CdZn4S2Se3 in Imm2 / r²SCAN / lattice constant a 3.974 Å / lattice constant b 3.991 Å / lattice constant c 28.41 Å / density 4.974 g/cm³ / mean distance to the nearest neighbour 2.413 Å
CdGeP2 chalcopyrite / HSE06+D3 / lattice constant a 5.690 Å / lattice constant c 10.691 Å [observed: a = 5.74, c = 10.776 Å (chalcopyrite, 298 K)]